Simulation summary

crystal	space group	theory	result
La6SbS5	C2/m	r²SCAN+rVV10	occupied Sb 5p band centre relative to EF -2.44 eV; S 3p electron count per atom (filled states) 4.5; occupied S 3p band centre relative to EF -4.56 eV
Ba2SbS3	Immm	r²SCAN+rVV10	occupied S 3p band centre relative to EF -2.61 eV
orthorhombic Ba₇Al₄Sb₉	No. 59	r²SCAN+rVV10	occupied Sb 5p band centre relative to EF -2.02 eV
Y5ZrBi6	C2/m	r²SCAN+rVV10	occupied Bi 6p band centre relative to EF -2.77 eV
rhombohedral BaEuPBr	No. 160	r²SCAN+rVV10	occupied P 3p band centre relative to EF -1.92 eV; Br 4p electron count per atom (filled states) 5.5; occupied Br 4p band centre relative to EF -5.65 eV
Cu2HgGeTeSe3	Cm	r²SCAN+rVV10	occupied Se 4p band centre relative to EF -3.82 eV
monoclinic In₄Sn₂Bi₅	No. 12	r²SCAN+rVV10	occupied Sn 5p band centre relative to EF -3.01 eV; Bi 6s electron count per atom (filled states) 1.8; occupied Bi 6s band centre relative to EF -10.72 eV; Bi 6p electron count per atom (filled states) 3.1; occupied Bi 6p band centre relative to EF -2.57 eV
rhombohedral TiNb₂Se₂S₄	No. 160	r²SCAN+rVV10	occupied S 3p band centre relative to EF -3.19 eV
cubic Pd₄SnSe₈	No. 216	r2SCAN meta-GGA	occupied Se 4p band centre relative to EF -3.54 eV